[r2SCAN] ScCoBi (F-43m): interband ε2 (3 eV) = 15, interband ε2 (5 eV) = 13
[r2SCAN] YCoIr (Imma): field gradient Vzz (Y) = -0.54 ×10²¹ V/m², field gradient Vzz (Co) = -3.78 ×10²¹ V/m², quadrupole coupling size (Co) = 38.4 MHz, highest NQR line (Co) = 7.99 MHz
[HSE06] α-AlF3, Ru in an interstitial position (remark: further charges may be stable): zero phonon line (hole capture at charge +1) = 5.26 eV, relaxation energy (hole capture at charge +1) = 2.32 eV, mean phonon energy (hole capture at charge +1) = 56 meV, lower bound on the Huang Rhys factor (hole capture at charge +1) = 41.1, classical barrier to nonradiative capture (hole capture at charge +1) = 0.93 eV, emission peak if radiative (hole capture at charge +1) = 2.94 eV
[r2SCAN] Y3CmZr4O14 (R-3m): site moments (Cm) = 6.42 μB
[LDA] LaIrAg (Imma) (remark: doubtful: it includes the strain energy of another functional's geometry): energy of formation = -0.35 eV per atom
[HSE06] YSc3O6 (Ia-3), O self-interstitial: zero phonon line (electron capture at charge +1) = 4.57 eV, relaxation energy (electron capture at charge +1) = 1.37 eV, mean phonon energy (electron capture at charge +1) = 101 meV, lower bound on the Huang Rhys factor (electron capture at charge +1) = 13.5, classical barrier to nonradiative capture (electron capture at charge +1) = 1.86 eV, emission peak if radiative (electron capture at charge +1) = 3.20 eV
[r2SCAN] 3R-MoSe2 (R3m), Se 3d core level, reference: 2H-NbSe2, in space group 194: binding energy from the valence band top = 53.97 eV, binding energy shift = 0.87 eV, initial state part of the shift = 0.59 eV, screening part of the shift = 0.27 eV
[r2SCAN] TiIr4Zn2Sn (P4/mmm): wavelength (dip in reflectance) = 410 nm, reflectance (dip in reflectance) = 50 %
[r2SCAN] (0 0 1)-oriented Pt3Ga surface (I4/mcm), terminated by half a layer of Pt, with PtGa beneath: work function = 4.98 eV
[r2SCAN] PuNb2O8 (C2/m): electron density of states mass = 30 m_e, effective density of conduction states at 300 K = 4e+21 per cm³, distance to the next conduction band of its spin = 0.35 eV, distance to the conduction bottom of the other spin = 0.27 eV, hole mass = 5.2 m_e, hole density of states mass = 4.7 m_e
[r2SCAN+U+rVV10] NiS2O6F2 (P-3), at T = 300 K: cubic forces at classical thermal displacements percent of harmonic = 12
[r2SCAN+U] (1 0 0)-oriented AgFeV2O7 surface (P-1), O-terminated, with O and AgFe beneath: outer atoms move out from slab middle (O) = -0.15 Å